CsPuCl5 [C2/c]
functional: r²SCAN+rVV10
Pu atomic magnetic moment μ(Pu): 3.82 μ_B

monoclinic C10H10Br2Cl4CuN2 [C2/c, No. 15]
functional: r²SCAN+rVV10
Cu atomic magnetic moment μ(Cu): 0.58 μ_B